DFT results

[PET-OMat-S+D3(BJ) (machine-learned potential)] Al2Ga2S5Se in No. 5: unit cell volume = 362.0 Å³, number of formula units Z = 2
[HISS] cubic Ca2Si: unit cell volume (Z = 4) = 369.4 Å³